DFT results

- Al₄Ge₂LaPt (R3̄m, rhombohedral): r2SCAN theoretical band gap 0.00 eV
- Cu₃Ni₅ (R3̄m, rhombohedral): r2SCAN theoretical band gap 0.00 eV
- Cs3Ta2As4O12Cl (C2/m): HSE06 theoretical band gap 4.09 eV
- BaCr₂MgO₈ (P3̄m1, trigonal): HSE06 theoretical band gap 3.99 eV
- B₂NiPt (Pmn2₁, orthorhombic): PBEsol theoretical band gap 0.00 eV
- AlGa₄NSb₄ (R3m, rhombohedral): r²SCAN+SOC theoretical band gap 0.00 eV
- Bi₂S₆Ta₃ (P6₃/mcm, hexagonal): HSE06 theoretical band gap 0.00 eV